InNaSe2 (#166) was studied in PET-OMAD-S (machine-learned potential), where its conventional cell volume (hexagonal axes) equals 286.0 Å³ and its number of formula units Z equals 3. Within GGA-PBE, MoMn (R-3m) (remark: not the ground state) is found to have a conventional cell volume (hexagonal axes) of 84.27 Å³, a number of atoms in the cell of 6 and a volume per atom of 14.05 Å³. Within r²SCAN, VIrO4 (#113) is found to have a conventional cell volume (Z = 2) of 122.2 Å³ and a volume per atom of 10.18 Å³. Ti4NbMo3C4 (R3m) was studied in r2SCAN+SOC, where its conventional cell volume (hexagonal axes, Z = 3) equals 464.3 Å³ and its volume per atom equals 12.90 Å³. Within SCAN, AlB2-type zirconium diboride is found to have a conventional cell volume of 30.71 Å³ and a number of atoms in the cell of 3. V2HfSiC4 (#156) was studied in GGA-PBEsol, where its conventional cell volume equals 96.02 Å³, its number of atoms in the cell equals 8 and its volume per atom equals 12.00 Å³. Within r²SCAN, Be4W3C5 (#187) is found to have a conventional cell volume (12 atoms) of 101.4 Å³. ordered HgS0.5Se0.5 (#115) was studied in PET-MAD-S 1.6 (machine-learned potential), where its conventional cell volume (4 atoms) equals 111.7 Å³. W2Rh2CuAl3 (P4mm) was studied in LDA, where its conventional cell volume equals 111.9 Å³ and its number of atoms in the cell equals 8. Within GGA-PBEsol, GaAg2Ba (#166) is found to have a conventional cell volume (hexagonal axes, Z = 3) of 307.0 Å³ and a volume per atom of 25.58 Å³. Within HISS, TiGe (#187) is found to have a conventional cell volume of 174.4 Å³ and a number of atoms in the cell of 8. Within LDA, tetragonal tungsten disilicide (#139) is found to have a conventional cell volume (Z = 2) of 78.85 Å³ and a volume per atom of 13.14 Å³.